DFT results

monoclinic C32H22CuF2N6S4 in No. 12
functional: r²SCAN+rVV10
average Bader charge of Cu: 0.69 e
average Bader charge of C: 0.22 e
average Bader charge of N: -1.32 e
average Bader charge of H: 0.11 e
average Bader charge of S: -0.17 e
average Bader charge of F: -0.69 e

InGa2Ge2 in I4/mmm
functional: r²SCAN
average Bader charge of In: 0.44 e
average Bader charge of Ga: 0.20 e
average Bader charge of Ge: -0.42 e